DFT results

La3NS3 (Pnma) by DFT-r2SCAN -> V/N 24.3 A^3/atom